Computed values

[PBEsol] W (Im-3m): conventional cell volume (2 atoms) = 31.41 Å³
[r²SCAN] HgTe (C222): unit cell volume (Z = 6) = 381.1 Å³
[MACE-MPA-0 (machine-learned potential)] ZrHf2Sc9 (Immm): unit-cell volume (Z = 2) = 565.9 Å³
[PBEsol] Ag9Au2Sb (C2/m): unit cell volume (Z = 4) = 834.7 Å³
[r²SCAN] LiAgNaSb (P63mc): unit-cell volume (8 atoms) = 176.0 Å³, volume per atom = 22.00 Å³
[r2SCAN-L] Mg2Cu3As (R-3m): cell volume (hexagonal axes, Z = 3) = 269.3 Å³
[AM05] Cu3Au-type Pt3Cd: unit cell volume (4 atoms) = 62.61 Å³
[r²SCAN] Ru3Mo (Pmmn): unit cell volume = 111.8 Å³, number of formula units Z = 2, volume per atom = 13.98 Å³